| crystal | symmetry | system | method | remark | result |
|---|---|---|---|---|---|
| ScHf4Cu | P4/mmm | - | HSE06 | - | average DOS within approximately ±0.2 eV of the Fermi level 0.581 states/eV per atom |
| LaBr2Cl | P21/m, monoclinic | - | r2SCAN+rVV10 | - | average QTAIM atomic volume of La 20.3 Å³; average QTAIM atomic volume of Br 33.4 Å³; average QTAIM atomic volume of Cl 26.6 Å³ |
| amorphous Si35Y3.9O31.8N29.3 | - | - | r2SCAN+rVV10 | a learned potential made the glass | density 2.97 g/cm³ |
| AgCd3 | Pm-3m, cubic | (2 1 1) face | r2SCAN | perhaps lowered by a distortion | surface energy γ 0.54 J m-2 |
| Ca2La2Ru | P4/mmm, tetragonal | - | r2SCAN | - | DOS(EF) 0.74 per eV per atom |
| CuNiTe2 | P-4m2, tetragonal | - | r2SCAN+rVV10 | - | compression modulus 40 GPa |
| TiRhAl5 | P4/mmm, tetragonal | - | HSE06 | - | mean atomic volume 15.9 A^3/atom |
| NbCoIr | P63/mmc, hexagonal | - | r2SCAN | - | Nb 4d orbital occupancy per atom 4.3; occupied Nb 4d band center relative to the Fermi level -3.54 eV; Co 3d orbital occupancy per atom 7.8; occupied Co 3d band center relative to the Fermi level -2.49 eV; Ir 5d orbital occupancy per atom 7.9; occupied Ir 5d band center relative to the Fermi level -3.87 eV |
| YPdPtAl | P-3m1 | - | r2SCAN | - | Y 4d orbital occupancy per atom 2.0; occupied Y 4d band center relative to the Fermi level -2.74 eV; Pd 4d orbital occupancy per atom 9.3; occupied Pd 4d band center relative to the Fermi level -3.49 eV; Pt 5d orbital occupancy per atom 9.0; occupied Pt 5d band center relative to the Fermi level -3.60 eV |
| Sc8RuZn2 | C2/m | - | r2SCAN | - | second-order elastic constant C44 50.5 GPa; second-order elastic constant C55 14.7 GPa; second-order elastic constant C66 50.3 GPa; second-order elastic constant C15 0.4 GPa; second-order elastic constant C25 1.8 GPa; second-order elastic constant C35 -1.6 GPa |
| AgVP2Se6 | P1 | - | r2SCAN+rVV10 | - | second-order elastic constant C11 90.5 GPa; second-order elastic constant C12 37.2 GPa; second-order elastic constant C13 8.3 GPa; second-order elastic constant C22 94.1 GPa; second-order elastic constant C23 9.6 GPa; second-order elastic constant C33 32.7 GPa |
| antiperovskite Ca3NBi | - | at 1 GPa | PBEsol | - | minimum optical phonon frequency ω_min at the Γ point (imaginary modes negative) 99.86 cm-1; average lattice thermal conductivity at 300 K 5.289 W m-1 K-1; mean κ_lat of the monoisotopic crystal at T = 300 K 5.362 W m-1 K-1 |